rhombohedral Sc3C2 (R-3m) / r2SCAN+rVV10 / layer height h from lowest to highest nucleus 4.90 angstrom / monolayer strain on release from the crystal 0.5 % / interlayer d-spacing of the bulk 8.55 angstrom / shortest interatomic distance between layers 4.08 angstrom
monoclinic Ta2VS6 (C2/m) / r2SCAN+rVV10 / layer height h from lowest to highest nucleus 3.06 angstrom / interlayer d-spacing of the bulk 6.02 angstrom / shortest interatomic distance between layers 3.59 angstrom
ZrSnSeS3 (Pmn21) / r2SCAN+rVV10 / layer height h from lowest to highest nucleus 3.07 angstrom / interlayer d-spacing of the bulk 6.02 angstrom / shortest interatomic distance between layers 3.62 angstrom
triclinic C30H34Co2N4O8 (P-1) / r2SCAN+rVV10 / layer height h from lowest to highest nucleus 8.59 angstrom / interlayer d-spacing of the bulk 6.17 angstrom / shortest interatomic distance between layers 2.17 angstrom